Computed values

Task: estimate the DFT (PBEsol) result for Al₃InSb₄ in P4̄m2.
Answer: min. optical phonon freq. at Γ (imag. as negative) 41.39 cm-1, average linear thermal expansion coefficient at 300 K 4.270 ppm/K, average Grüneisen parameter at 300 K 0.518, constant-pressure heat capacity (Cp) at 300 K 185.68 J/(mol K) and third-law entropy at 298.15 K 288.24 J/(mol K)

Task: estimate the r2SCAN+rVV10 result for aluminum selenide (Al2Se3) in Cc.
Answer: phonon entropy at 50 K 19.0 J/(mol K), phonon entropy at 100 K 54.5 J/(mol K), phonon entropy at 200 K 112.5 J/(mol K), phonon entropy at 298 K 155.0 J/(mol K), phonon entropy at 600 K 237.0 J/(mol K) and phonon entropy at 1000 K 299.5 J/(mol K)
In experiments on Al2Se3 (Cc), the standard entropy is 154.8 J/(mol K) (monoclinic, 298.15 K).